First-principles data

- thallium tantalum selenide in No. 217: r²SCAN, static, by perturbation theory powder-averaged static SHG coefficient 11.12 pm/V, max. static d_eff (all polarizations parallel) 15.20 pm/V
- Nb2TaC3 in No. 164, constrained to the Hf2TaC3 lattice: r²SCAN ρλ along the c-axis 9.017 10⁻¹⁶ Ω m²
- Li7Pt2As3 in P-3m1: r²SCAN heat of formation -0.67 eV per atom
- AgBa2O4 in No. 139: r²SCAN mass density 6.56 g/cm^3, formation energy with respect to competing phases 45 meV/atom, cohesive energy 4.39 eV per atom, DOS(E_F) 0.09 per eV per atom
- MgCNi3 in Pm-3m, -3% biaxial strain in the (001) plane: GGA-PBEsol ρλ along the c-axis 10.40 10⁻¹⁶ Ω m², energy relative to the unstrained structure 25.61 meV/atom, avg. in-plane stress (+ = tension) -13.70 GPa
- ZnBeS2 in R3m: r²SCAN+rVV10 mass density 3.41 g/cm^3, formation energy with respect to competing phases 49 meV/atom, cohesive energy 3.98 eV per atom
- Y2Ru2Ge in No. 71: r²SCAN, for the best-conducting or the mean polarisation (remark: above a zero of ε1 at 1.92 eV that is too damped to count) lowest plasmon energy for the most conductive or the average polarisation 13.31 eV
- PtCu3 in No. 221, +1.5% isotropic strain within the (111) plane: GGA-PBEsol (remark: without LO-TO splitting) highest Γ-point phonon frequency 236 cm-1
- CsVSe2 in No. 2: r²SCAN+rVV10 calculated band-gap energy 0.48 eV
- MnFe5Si2 in P4/mmm: r²SCAN mass density 7.26 g/cm^3, cohesive energy 4.66 eV per atom, DOS(E_F) 0.57 per eV per atom
- HO–Si–O–Si–CN dimer under −1% strain: GGA-PBE combined strain and steric hindrance energy 0.11 eV per dimer, ionization energy E_I 6.59 eV
- AlBN2 in No. 115: GGA-PBEsol C33 514.0 GPa, C44 215.5 GPa, ν (Hill average) 0.225, estimated Vickers hardness (empirical correlation) 27.15 GPa, polycrystalline longitudinal sound velocity 12.23 km s⁻¹, speed of sound (shear waves, polycrystal) 7.282 km s⁻¹
- PdAg2Au in P4/mmm: PBEsol with the coupling to phonons linear specific heat coefficient 3.31 mJ/(mol K²)
- EuMn2B6 in Immm: r²SCAN calculated band-gap energy 0.00 eV
- GeSiC2 in P-4m2: PBEsol+D3(BJ) volume per atom 11.0 Å³ per atom
- TlBe2F5 in No. 213: r²SCAN mass density 4.60 g/cm^3, formation energy with respect to competing phases 28 meV/atom, cohesive energy 4.86 eV per atom